Calculated properties

Within PET-OMAD-S (machine-learned potential), TaCr5N6 (space group P-6m2, no. 187) is found to have a unit cell volume of 100.5 Å³ and a number of atoms in the cell of 12.
Within DFT-r2SCAN, YPd14Au (space group P4/mmm) is found to have a unit cell volume (16 atoms) of 249.9 Å³ and a volume per atom of 15.62 Å³.
Sn2Pb2Se3S (space group I4/mmm) was studied in DFT-PBEsol, where its unit cell volume equals 428.7 Å³, its number of formula units Z equals 2 and its volume per atom equals 26.80 Å³.
Cs4Hg3Br10 (space group I4/mmm) was studied in r²SCAN+rVV10, where its unit cell volume equals 1220 Å³, its number of atoms in the cell equals 34 and its volume per atom equals 35.87 Å³.
AgBiHg2Ti4O12 (space group Immm, no. 71) was studied in r²SCAN+rVV10, where its unit cell volume (40 atoms) equals 453.2 Å³.
ZrW2N3 (space group I4/mmm, no. 139) was studied in DFT-r2SCAN, where its unit cell volume equals 128.7 Å³, its number of formula units Z equals 2 and its volume per atom equals 10.72 Å³.
Ag2CdPbTe4 (space group Fmm2, no. 42) was studied in SevenNet-l3i5 (machine-learned potential), where its unit cell volume equals 1165 Å³ and its number of formula units Z equals 4.
Within DFT-r2SCAN, LuNbO3 (space group P21, no. 4) is found to have a unit cell volume of 243.8 Å³, a number of formula units Z of 4 and a volume per atom of 12.19 Å³.
CoNiF4 (space group Cmmm) was studied in DFT-PBE, where its unit cell volume equals 141.0 Å³, its number of formula units Z equals 2 and its volume per atom equals 11.75 Å³.
Within rVV10, 6H-lead diiodide is found to have a unit cell volume (9 atoms) of 384.9 Å³ and a volume per atom of 42.77 Å³.
GeFBr (space group Pmn21, no. 31) was studied in r²SCAN+rVV10, where its unit cell volume (6 atoms) equals 129.3 Å³ and its volume per atom equals 21.55 Å³.
Cu4GeP10 (space group R3m) was studied in DFT-PBEsol, where its unit cell volume (hexagonal axes) equals 749.3 Å³, its number of formula units Z equals 3 and its volume per atom equals 16.65 Å³.
Sn3GeO4 (space group I4mm, no. 107) was studied in rVV10, where its unit cell volume equals 285.5 Å³ and its number of formula units Z equals 2.
ScGeSe2I (space group I-4m2, no. 119) was studied in SevenNet-l3i5 (machine-learned potential), where its unit cell volume (Z = 2) equals 314.3 Å³ and its volume per atom equals 31.43 Å³.
Within DFT-r2SCAN, Ag3Zn4Al4 (space group P-1, no. 2) is found to have a unit cell volume of 172.8 Å³ and a number of formula units Z of 1.
RuO3 (ruthenium(VI) oxide) (space group P6322, no. 182) was studied in MACE-MPA-0 (machine-learned potential), where its unit cell volume equals 88.97 Å³, its number of formula units Z equals 2 and its volume per atom equals 11.12 Å³.